First-principles data

compound & space group & functional & result \\
\hline
Ti6PtBi & Pm-3 & r2SCAN meta-GGA & volume of the unit cell 136.6 Å³; number of formula units Z 1 \\
Cd$_5$MgSe$_4$Te$_2$ & No. 156 & r2SCAN meta-GGA & volume of the unit cell (12 atoms) 366.0 Å³ \\
CeGdPt$_6$ & No. 123 & r2SCAN meta-GGA & volume of the unit cell 141.0 Å³; number of atoms in the cell 8 \\
HfAuAg & No. 107 & GGA-PBEsol & volume of the unit cell 107.5 Å³; number of formula units Z 2; volume per atom 17.92 Å³ \\
AuAlO$_2$ & No. 131 & r²SCAN+rVV10 & volume of the unit cell 108.2 Å³; number of formula units Z 2; volume per atom 13.52 Å³ \\
potassium cyanide & No. 12 & r2SCAN meta-GGA & volume of the unit cell (Z = 8) 437.5 Å³ \\
BiSbTe$_3$ & No. 12 & PET-OMAD-S+D3(BJ) (machine-learned potential) & volume of the unit cell (20 atoms) 611.6 Å³ \\
Heusler Fe$_2$MnAl & - & OFR2 & volume of the unit cell 176.2 Å³; number of formula units Z 4 \\